DFT results

HSEsol gives cobalt disilicide [Pnnm, orthorhombic] (remark: doubtful: it includes the strain energy of another functional's geometry) an energy relative to the I4/mcm phase of 132.9 meV atom⁻¹.